Calculated properties

[PBE] Ca3UN4 (space group I4/mmm): conventional cell volume (16 atoms) = 238.9 Å³
[MACE-MPA-0+D3(BJ) (machine-learned potential)] CaTaNbO6 (space group F-43m): cell volume V (36 atoms) = 498.7 Å³, volume per atom = 13.85 Å³
[PBE] AlBN2 (space group R3m, rhombohedral): unit cell volume (hexagonal axes) = 199.2 Å³, number of formula units Z = 6
[r2SCAN] Ce2N2S (space group P-3m1, trigonal): unit cell volume (Z = 1) = 88.95 Å³
[r2SCAN] Rb2VF5 (space group P4/mmm, tetragonal): unit-cell volume (Z = 1) = 153.1 Å³
[rVV10] AgInTe2 (space group I-42d): volume of the unit cell = 566.4 Å³, number of formula units Z = 4
[PBE] LiNiOS (space group R3m): unit cell volume (hexagonal axes) = 139.5 Å³, number of formula units Z = 3, volume per atom = 11.62 Å³
[PBEsol] fluorite calcium fluoride: unit-cell volume (Z = 4) = 159.1 Å³
[PBEsol+D3(BJ)] NpSi3 (space group P4/mmm, tetragonal): volume of the unit cell = 59.13 Å³, number of atoms in the cell = 4, volume per atom = 14.78 Å³
[r2SCAN] LuZrMnB6 (space group P6mm): conventional cell volume = 87.21 Å³, number of formula units Z = 1
[r2SCAN] CoIrBeB2 (space group P4/nmm, tetragonal): unit cell volume = 89.80 Å³, number of formula units Z = 2
[PBEsol] ThTi2O6 (thorium titanate) (space group C2/c, monoclinic): cell volume V = 430.5 Å³, number of formula units Z = 4, volume per atom = 11.96 Å³
[PBEsol] Cs2LiAlH6 (space group Fm-3m, cubic): volume of the conventional unit cell (Z = 4) = 573.3 Å³
[r2SCAN] Au4Ag4Sn (space group I4/mmm, tetragonal): unit-cell volume = 324.1 Å³, number of atoms in the cell = 18
[r2SCAN] PrPdIn (space group P-62m, hexagonal): unit cell volume (Z = 3) = 212.2 Å³
[PET-OMat-S (machine-learned potential)] Ta3Ru (space group Immm): volume of the conventional unit cell (8 atoms) = 136.2 Å³